First-principles data

Pr₃Si₂S₈Br in C2/c
functional: r²SCAN
static k value: 13.2

Na₂Ti₃Cl₈ in C2/m
functional: r2SCAN+U and HSE06
static k value: 4.9

Rb₄SSe in P4/mmm, +1% biaxial strain in the (001) plane, other dimensions held
functional: r²SCAN
static k value: 6.0

CoAuF₆ in P-1
functional: r2SCAN+U+rVV10 and HSE06
static k value: 6.2